Simulation summary

Crystal  Symmetry  Case  Method  Result
Na3ErV2O8  P21/c  -  r2SCAN  mean atomic volume 13.5 Å^3/atom
La2PdSn  Amm2  -  r2SCAN  width of the hyperbolic frequency range 0.00 eV; average interband ε₂ between 800 and 2500 nm 33
Rb2NaEuF6  I4/m  -  r2SCAN shifted to the HSE06 gap  n(E ⊥ c) at 589 nm 1.41; refractive index n_c at 589 nm 1.40
Cs4SiGeS6  Cm  at a pressure of 2 GPa  r2SCAN  lowest zone-centre optic mode frequency (negative when imaginary) 25.23 cm^-1
Nb6MoCo  I4/mmm  -  r2SCAN  imaginary part of the interband dielectric function at 0.5 eV 99; imaginary part of the interband dielectric function at 0.75 eV 77; imaginary part of the interband dielectric function at 1 eV 59; imaginary part of the interband dielectric function at 1.25 eV 45; imaginary part of the interband dielectric function at 1.5 eV 37; imaginary part of the interband dielectric function at 2 eV 29
Na2MgSiO4  Pc  for T = 600 K  r2SCAN  frequency at 50% cumulative lattice thermal conductivity for 100 nm grains 75 cm^-1; frequency at 90% cumulative lattice thermal conductivity for 100 nm grains 199 cm^-1
La3Zn4Ge2  C2/m  -  r2SCAN  lanthanum 5d density of states at the Fermi energy per eV per lanthanum atom 0.78; lanthanum 4f density of states at the Fermi energy per eV per lanthanum atom 0.062; zinc 3d density of states at the Fermi energy per eV per zinc atom 0.007; germanium 4s density of states at the Fermi energy per eV per germanium atom 0.008; germanium 4p density of states at the Fermi energy per eV per germanium atom 0.12
BaGa2Se4  I422  -  r2SCAN+rVV10 and r2SCAN  Fröhlich α (electrons) 1.17; polaron binding energy for electrons 26 meV; m*_pol (electron) 0.44 m0; Fröhlich coupling constant α for holes 2.12; hole-polaron binding energy E_b 47 meV
Sr2Pt4CuSn3  P-4m2  -  r2SCAN  formation energy -0.74 eV atom⁻¹
Mg2Al2Te2Se3  P-3m1  -  r2SCAN+rVV10  mean atomic volume 26.0 Å^3/atom
InGaTe2  P4/mmm  at a pressure of 1.5 GPa  r2SCAN  electron-phonon resistivity at 300 K 26.7 μΩ cm
Ta4Ir5Sb5  I-4  -  HSE06 + spin-orbit coupling  ratio of a-axis electrical conductivity to relaxation time at 900 K without doping 0.00069 ×10¹⁸ per Ω m s; intrinsic electrical conductivity in the c direction divided by the relaxation time at 900 K 0.0015 ×10¹⁸ per Ω m s
BiGa7Rh8F48  R-3  -  r2SCAN0  total magnetic moment per atom 0.00 μ_B/atom
BaNd2PdO5  P4/mbm  -  r2SCAN  Fröhlich α (electrons) 4.96; polaron binding energy for electrons 254 meV; mean longitudinal optical phonon energy 47 meV
TaNbSb4  Cm  -  r2SCAN  volume-normalised absorption cross-section of a small spherical particle in water over 400–700 nm 7.3 μm²/μm³; volume-normalised absorption cross-section of a small spherical particle in water over 700–1350 nm 2.8 μm²/μm³
U2RhIn8  P4/mmm  (113) slab, terminated by 2 In over UIn  r2SCAN  change in distance of the outermost In atoms from the slab midplane on relaxation 0.12 Å
SmPtSi  I4_1md  -  r2SCAN  samarium 5d density of states at the Fermi energy per eV per samarium atom 0.76; platinum 5d density of states at the Fermi energy per eV per platinum atom 0.28; silicon 3p density of states at the Fermi energy per eV per silicon atom 0.58
Tl2Cu2SeS3  C2  -  r2SCAN  per-atom electron population of the occupied Tl(6s) states 1.3; E_F-referenced center of mass of the occupied Tl 6s partial DOS -6.84 eV; per-atom electron population of the occupied Tl(6p) states 1.4; per-atom electron population of the occupied Cu(3d) states 9.7; E_F-referenced center of mass of the occupied Cu 3d partial DOS -2.18 eV; per-atom electron population of the occupied Se(4p) states 4.6
Fe4Ni5  -  film with its surfaces parallel to the (100) planes, roughly 11 Å in thickness, a {110} face of the cubic parent, outermost iron substituted with cobalt  r2SCAN  calculated VBM–CBM gap 0.00 eV
rock-salt calcium polonide  -  -  strained cells' levels (r2SCAN, without spin-orbit coupling)  hole deformation potential Ξ_h 0.6 eV
AuRhSe4  C2/m  -  HSE06  calculated VBM–CBM gap 0.00 eV
Sr2MgS3  P-3m1  (10-10) slab, 7.0 Å thick  PBEsol  surface ionization energy 4.69 eV
AsP2O7  P1  -  r2SCAN  position of the strongest infrared absorption band 986 cm^-1; I_IR of the strongest band 1537 km/mol; total IR intensity 9507 km/mol; highest LO frequency of the IR-active modes 1330 cm^-1
Mn2FeAl  Pmmm  -  r2SCAN  formation energy -0.16 eV atom⁻¹
Cu2CdSiS4  I-42m  -  r2SCAN  position of the strongest infrared absorption band 478 cm^-1; I_IR of the strongest band 1116 km/mol; total IR intensity 2317 km/mol; highest LO frequency of the IR-active modes 532 cm^-1
La3IrS2  I4/mmm  -  r2SCAN+rVV10  L* 63; CIELAB a* (+ red, − green) -1; b* value 2; C* 2
K4Y3ScS8  R-3m  -  r2SCAN+rVV10  ΔE(VB1–VB2) 0.00 eV
Ca2Mg2GeSi  P4mm  -  HSE06 + spin-orbit coupling  thermopower of the undoped material at 300 K assuming DOS-proportional scattering 25 μV K⁻¹; thermopower of the undoped material at 600 K assuming DOS-proportional scattering 21 μV K⁻¹; thermopower of the undoped material at 900 K assuming DOS-proportional scattering 37 μV K⁻¹
nickel(IV) oxide (NiO2)  R-3m  -  r2SCAN+U+rVV10  first-neighbor distance r(Ni–O) 1.86 Å
Cu3Ga  Pm-3m  (211) surface  r2SCAN  specific surface energy 1.47 J/m^2
KRuO3  Pm-3m  -  r2SCAN+U  total magnetic moment per atom 0.00 μ_B/atom
NbZn3Ga3  R-3m  -  r2SCAN  per-atom electron population of the occupied Ga(4p) states 2.4; E_F-referenced center of mass of the occupied Ga 4p partial DOS -4.24 eV